{"formula": "triclinic La₃As₄", "sg": "P1̄, no. 2", "xc": "r2SCAN+rVV10", "atomic volume [A^3/atom]": 28.7}
{"formula": "monoclinic AgB₄O₆F", "sg": "C2, no. 5", "xc": "r²SCAN", "remark": "signs depend on the cell's orientation", "linear electro-optic coefficient r22 [pm/V]": 1.31, "linear electro-optic coefficient r61 [pm/V]": -1.26, "linear electro-optic coefficient r12 [pm/V]": -0.90, "linear electro-optic coefficient r43 [pm/V]": -0.47, "linear electro-optic coefficient r63 [pm/V]": 0.38, "linear electro-optic coefficient r52 [pm/V]": 0.24}